NbMoB<sub>2</sub> [Pmc2<sub>1</sub>] by r2SCAN => maximum ρλ over the transport axes 10.9 ×10⁻¹⁶ Ω m²
Mg<sub>3</sub>RuIr<sub>2</sub>Sn<sub>3</sub> [P-62m] by r2SCAN => occupation n_4d per Ru atom 7.7, occupied Ru 4d band centre relative to E<sub>F</sub> -2.23 eV, occupation n_5d per Ir atom 8.5, occupied Ir 5d band centre relative to E<sub>F</sub> -2.34 eV, occupation n_5s per Sn atom 1.5, occupied Sn 5s band centre relative to E<sub>F</sub> -8.00 eV
Ni2ScSbO6 [R3], at 300 K by r²SCAN+U => phonon frequency below which 50% of the heat is carried 75 1/cm, phonon frequency below which 90% of the heat is carried 152 1/cm
Zr<sub>2</sub>Sn(100) slab [P4/nmm], 8.1 Å film by PBEsol => WF 3.82 eV
ScTaN2O [P4mm], at 10 GPa by WC => electron effective mass m* 0.27 m0
La<sub>2</sub>Mn<sub>2</sub>C<sub>3</sub> [C2/m] by r2SCAN => NN Mn–C separation 1.88 Å, NN La–C separation 2.59 Å
CaLa<sub>4</sub>Cu<sub>6</sub>S<sub>10</sub> [P-1] by r2SCAN => stiffness coefficient c<sub>45</sub> -3.0 GPa, stiffness coefficient c<sub>46</sub> 4.9 GPa, stiffness coefficient c<sub>56</sub> -2.4 GPa
TiCrAs [P-62m] by r2SCAN => saturation magnetic polarisation J<sub>s</sub> 0.55 T, spin polarization ratio at the Fermi level 51 %
GaB<sub>5</sub>P<sub>6</sub> [P3m1], +3% biaxial strain in the (10-10) plane, other dimensions held by r2SCAN => nearest-neighbor distance averaged over all atoms 2.034 Å, shortest B–neighbor distance in the first coordination shell 2.014 Å, longest B–X distance (X = first-shell neighbor) 2.048 Å
Co<sub>2</sub>RhTe<sub>6</sub> [C2/m] by r2SCAN => Fermi-level density of states g(E<sub>F</sub>) in the presence of SOC 0.25 per eV per atom
CN [Pnnm] by r2SCAN => occupation n_2p per C atom 1.8, DOS-weighted average of E − E<sub>VBM</sub> over occupied C 2p states -8.59 eV, occupation n_2p per N atom 3.3, DOS-weighted average of E − E<sub>VBM</sub> over occupied N 2p states -5.70 eV
MgPt<sub>4</sub>Zn<sub>3</sub> [I4/mmm] by r2SCAN => K<sub>0</sub> 180 GPa